Computed values

Ge2HS4Cl (P1)
functional: r2SCAN+D4
calculated offset of the lowest direct gap above the band gap Eg in a free-standing single layer: 0.00 eV
monolayer ionization potential: 6.78 eV
vacuum level offset ΔE_vac between the two sides of an isolated layer: 0.85 eV
calculated ΔEg (free-standing 1L − bulk): 0.32 eV
areal magnetization of an isolated monolayer: 0 μB per nm²